DFT results

| Compound | Symmetry | Case | Functional | Result | observed |
|---|---|---|---|---|---|
| hexagonal Y3Mg3RhPd2 | P-62m | - | DFT-r2SCAN | E_hull 9 meV/atom; cohesive energy per atom 4.13 eV per atom; N(E_F) 0.59 per eV per atom; unenhanced Sommerfeld coefficient γ 12.51 mJ/(mol K²); density 5.66 g/cm³ | - |
| hexagonal HfCrP | P-62m | - | DFT-r2SCAN | E_hull 59 meV/atom; cohesive energy per atom 5.31 eV per atom; N(E_F) 0.47 per eV per atom; unenhanced Sommerfeld coefficient γ 3.33 mJ/(mol K²); density 9.81 g/cm³; ΔE_f with SOC -0.900 eV per atom | - |
| tetragonal CoAgSn4 | P4/mmm | - | PBEsol+DMFT | Sommerfeld coefficient γ 8.922 mJ/(mol K²) | - |
| cubic MgCuIn | F-43m | - | DFT-PBEsol | lowest ω_opt(Γ) (< 0 if imaginary) 153.6 cm^-1; coefficient of linear expansion at 300 K averaged over the three principal axes 17.04 ×10⁻⁶ K⁻¹; overall Grueneisen parameter (T = 300 K) 1.622; C_p at 300 K 73.92 J/(mol K); third-law entropy at 298.15 K 109.56 J/(mol K) | - |
| rhombohedral KNa2AlF6 | R3 | - | a learned potential, harmonic, at constant volume, without any electrons' part, on a structure that the potential relaxed and DFT didn't | MLIP harmonic C_V(298 K) 209 J/(mol K) | - |
| tetragonal K2HgSnTe4 | I-42m | - | DFT-PBEsol | lowest ω_opt(Γ) (< 0 if imaginary) 26.96 cm^-1; coefficient of linear expansion at 300 K averaged over the three principal axes 28.61 ×10⁻⁶ K⁻¹; linear thermal expansivity normal to the c-axis at 300 K 31.58 ×10⁻⁶ K⁻¹; α_c at 300 K 22.66 ×10⁻⁶ K⁻¹; overall Grueneisen parameter (T = 300 K) 1.325; C_p at 300 K 202.40 J/(mol K) | - |
| Ba2CuO2F2 | I4/mmm | - | DFT-r2SCAN | E_hull 79 meV/atom; cohesive energy per atom 4.98 eV per atom; N(E_F) 0.04 per eV per atom; unenhanced Sommerfeld coefficient γ 0.70 mJ/(mol K²); density 5.76 g/cm³ | - |
| tetragonal SrInP | P4/nmm | - | r2SCAN+rVV10 | E_hull 54 meV/atom; cohesive energy per atom 3.59 eV per atom; N(E_F) 0.21 per eV per atom; unenhanced Sommerfeld coefficient γ 1.47 mJ/(mol K²); density 4.52 g/cm³ | - |
| tetragonal BaPdZn2Ga | P4/mmm | - | DFT-r2SCAN | E_hull 121 meV/atom; cohesive energy per atom 2.77 eV per atom; N(E_F) 0.60 per eV per atom; unenhanced Sommerfeld coefficient γ 7.05 mJ/(mol K²); density 6.33 g/cm³ | - |
| hexagonal LaY2Ga6 | P6/mmm | - | DFT-r2SCAN | E_hull 11 meV/atom; cohesive energy per atom 4.02 eV per atom; N(E_F) 0.39 per eV per atom; unenhanced Sommerfeld coefficient γ 8.19 mJ/(mol K²); density 6.20 g/cm³ | - |
| Ni5Sb2 | - | - | DFT-r2SCAN | volumetric change from elements to compound -19.64 %; formation enthalpy -84.84 kJ/mol; decomposition energy (compound minus competing phases) 13.51 kJ/mol; elastic modulus 155.900 GPa; volume modulus of elasticity 165.5 GPa; rigidity modulus 58.0 GPa | - |
| orthorhombic SrF2 (strontium fluoride) | Pnma | - | DFT-PBEsol | lowest ω_opt(Γ) (< 0 if imaginary) 54.40 cm^-1; coefficient of linear expansion at 300 K averaged over the three principal axes 21.37 ×10⁻⁶ K⁻¹; overall Grueneisen parameter (T = 300 K) 1.735; C_p at 300 K 70.26 J/(mol K); third-law entropy at 298.15 K 85.83 J/(mol K) | SrF2 (CaF2 structure, Fm-3m): Grüneisen parameter 1.62 (thermodynamic); SrF2 (Fm-3m): heat capacity 69.9 J/(mol K) (295 K), standard entropy 82.13 J/(mol K) (298 K); SrF2 (fluorite, Fm-3m): linear thermal expansion coefficient 18.1 10⁻⁶/K (single crystal) |
| tetragonal Rb2HgSnTe4 | I-42m | - | DFT-PBEsol | third-law entropy at 298.15 K 416.16 J/(mol K) | - |
| tetragonal Ti2MnFe (110) | P4/mmm | 4.1 Å thick film | PBEsol+DMFT | Sommerfeld coefficient γ 50.36 mJ/(mol K²) | - |
| Gd3Ni6Ga2 | Im-3m | - | a learned potential, harmonic, on a structure that the potential relaxed and DFT didn't | upper-to-lower edge frequency ratio of the lowest phonon band gap (machine-learning potential, 1 if no gap) 1; zero-point vibrational energy (ZPVE) from a machine-learning interatomic potential 27.4 meV/atom; S_vib (298 K, MLIP) 394 J/(mol K) | - |
| tetragonal RhIn6 | P4/mmm | - | PBEsol+DMFT | Sommerfeld coefficient γ 8.743 mJ/(mol K²) | - |